Computed values

O2Zr (Pbcn) was studied in rigid-ion Morse (force field), where its volume of the unit cell (12 atoms) equals 151.6 Å³ and its volume per atom equals 12.63 Å³.
AlB2O6Y (R-3) was studied in DFT (r2SCAN), where its volume of the unit cell (hexagonal axes) equals 292.2 Å³ and its number of atoms in the cell equals 30.
Within r2SCANh, Hf2InNbO8 (P1) is found to have a volume of the unit cell of 138.2 Å³ and a number of formula units Z of 1.
Within DFT-PBE, SiB2O5 (C2) is found to have a volume of the unit cell of 753.3 Å³, a number of atoms in the cell of 32 and a volume per atom of 23.54 Å³.
C3NTa4 (P6_3/mmc) was studied in DFT (r2SCAN), where its volume of the unit cell equals 176.5 Å³, its number of formula units Z equals 2 and its volume per atom equals 11.03 Å³.
Within r2SCAN+rVV10, AlI6Sb (R-3) is found to have a volume of the unit cell (hexagonal axes) of 873.4 Å³, a number of formula units Z of 3 and a volume per atom of 36.39 Å³.
Within revPBE, AlCTiW (P-6m2) is found to have a volume of the unit cell (8 atoms) of 109.4 Å³.
VW2 (I4/mmm) was studied in HISS, where its volume of the unit cell equals 88.20 Å³ and its number of atoms in the cell equals 6.
Within PET-OMat-S (machine-learned potential), Cu6IrNi (P4/mmm) is found to have a volume of the unit cell (Z = 1) of 96.66 Å³ and a volume per atom of 12.08 Å³.
Co3Mn3N2Ni2 (P4mm) was studied in PET-OMat-S (machine-learned potential), where its volume of the unit cell (10 atoms) equals 107.5 Å³.
InLiSiTe4 (I-4) was studied in r2SCAN+rVV10, where its volume of the unit cell equals 445.5 Å³ and its number of atoms in the cell equals 14.
Within DFT (LDA), ZrSe2 (P-3m1) is found to have a volume of the unit cell of 71.28 Å³ and a number of formula units Z of 1.
AlIn2N6Sc3 (P31m) was studied in DFT-PBEsol, where its volume of the unit cell (Z = 1) equals 164.9 Å³.
YInN2 (I41/amd) was studied in PET-OMAD-S+D3(BJ) (machine-learned potential), where its volume of the unit cell equals 211.0 Å³, its number of formula units Z equals 4 and its volume per atom equals 13.19 Å³.
AgCoH6Na2 (P-3m1) was studied in DFT (r2SCAN), where its volume of the unit cell equals 111.9 Å³, its number of atoms in the cell equals 10 and its volume per atom equals 11.19 Å³.
La2NiSb (Amm2) was studied in DFT (LDA), where its volume of the unit cell equals 204.4 Å³ and its number of formula units Z equals 2.
CoNi2PtSi4 (P2_1/m) was studied in DFT-PBE, where its volume of the unit cell (16 atoms) equals 206.6 Å³.
Within DFT (r2SCAN), CoScSi (Pnma) is found to have a volume of the unit cell of 174.1 Å³ and a number of atoms in the cell of 12.
Cd3HgSTe3 (P3m1) was studied in MACE-MPA-0 (machine-learned potential), where its volume of the unit cell equals 273.3 Å³ and its number of formula units Z equals 1.
Zr3Si2S (Pmmn) was studied in DFT (r2SCAN), where its volume of the unit cell equals 425.8 Å³ and its number of atoms in the cell equals 24.
Within DFT (r2SCAN), α-Sn (Fd-3m) is found to have a volume of the unit cell of 283.4 Å³ and a number of atoms in the cell of 8.
Al27As17Cu9NSe18 (Pmm2) was studied in r2SCANh, where its volume of the unit cell equals 1562 Å³ and its number of atoms in the cell equals 72.
AgAuLiO4P (I-4) was studied in r2SCAN+D4, where its volume of the unit cell (Z = 2) equals 194.0 Å³.
Within r2SCAN+rVV10, BaSnTe4Tl2 (I-42m) is found to have a volume of the unit cell of 561.9 Å³, a number of formula units Z of 2 and a volume per atom of 35.12 Å³.